Simulation summary

Formula & Space group & Theory & Remark & Magnetic moment [μB per formula unit] \\
\hline
FePtSbO$_6$ & No. 163 & r²SCAN+U & - & 0.00 \\
GaSb$_7$(PO$_4$)$_8$ & No. 8 & rev-vdW-DF2 & - & 0.00 \\
HgSnSe2 & P3m1 & r²SCAN+rVV10 & - & 0.00 \\
δ-titanium(II) hydride & No. 225 & DFT-r2SCAN & the magnetic order is undecided & 0.22 \\
PrGa$_2$Al$_2$ & No. 139 & DFT-r2SCAN & 4f moments left out & 0.00 \\
TiNiAl & No. 194 & DFT-r2SCAN & the magnetic order is undecided & 0.00 \\
Nb$_5$Fe$_4$Pd & No. 12 & DFT-r2SCAN & - & 6.37 \\
Cr$_3$Au$_5$ & No. 65 & r²SCAN+rVV10 & - & 4.71 \\